AuCoTi4 in P4/mmm | PBEsol | cell volume V (Z = 1) 90.73 Å³ | volume per atom 15.12 Å³
CsCl-type RbI in Pm-3m | PET-OMAD-S (machine-learned potential) | volume of the unit cell (Z = 1) 82.47 Å³
C3V5W in P3m1 | MACE-MPA-0 (machine-learned potential) | volume of the unit cell 100.7 Å³ | number of atoms in the cell 9
AuNaTe in P6_3/mmc | r²SCAN | cell volume 159.8 Å³ | number of formula units Z 2
LiAlTe2 in I-42d | SevenNet-0 (machine-learned potential) | cell volume V 492.2 Å³ | number of formula units Z 4
AgF5Rb in C2/m | HSE06 (remark: doubtful: it relaxed to a cell whose proportions differ from the given one's by over 8%) | unit cell volume 245.0 Å³ | number of atoms in the cell 14
GaS in F-43m | LDA | cell volume V 188.7 Å³ | number of atoms in the cell 8 | volume per atom 23.59 Å³
Co4Hf3Sc4Zr3 in P-1 | PET-OMat-S (machine-learned potential) | unit cell volume 272.3 Å³ | number of formula units Z 1
chalcopyrite LiInTe2 in I-42d | PBE | volume of the conventional unit cell (16 atoms) 545.1 Å³
12R-I2Pb in R-3m | HSE06+D3 | cell volume (hexagonal axes, 18 atoms) 727.4 Å³
NaCu3Se2 in P-3m1 | PBEsol | volume of the unit cell (Z = 1) 131.2 Å³
Ag2GeSe4Sr in I222 | HSEsol | unit-cell volume 398.1 Å³ | number of atoms in the cell 16
Pt2SnY in P6_3/mmc | PBEsol | volume of the unit cell 157.6 Å³ | number of formula units Z 2 | volume per atom 19.70 Å³
FeOCl-type BrNTi | LDA | unit cell volume (Z = 2) 103.7 Å³ | volume per atom 17.29 Å³
AuPtTi in P4/nmm | r2SCAN+SOC | volume of the conventional unit cell (Z = 2) 96.63 Å³
InLiNbRh in F-43m | PBEsol | unit-cell volume (Z = 4) 246.1 Å³